Simulation summary

Al$_2$AuBaGe(100) [I4mm], 11.1-Å-thick slab by r2SCAN+SOC -> work function φ 3.40 eV
Ni$_4$PdS$_8$(001) [F-43m], 14.2-Å-thick slab by r2SCAN meta-GGA -> work function φ 5.52 eV
Er$_5$Ge$_3$C(0001) [P6$_3$/mcm] by r2SCAN meta-GGA -> work function φ 2.66 eV
InRhU(11-21) [P-62m], 2 Rh termination above 2 U by r2SCAN meta-GGA -> work function φ 3.41 eV
Ru$_2$Ta(110) [Pnma] by r2SCAN+rVV10 -> work function φ 4.31 eV
YCr6Ge6 [Amm2], (010) surface, ending in 2 Ge over 2 Cr by r2SCAN meta-GGA -> work function φ 4.68 eV
Co$_2$IrTi$_3$(10-10) [P-3m1], 11.0-Å-thick slab by r2SCAN meta-GGA (remark: doubtful) -> work function φ 3.91 eV
Ti$_4$ZrN(001) [C2/c], a half layer of Zr termination above Ti by r2SCAN meta-GGA -> work function φ 3.14 eV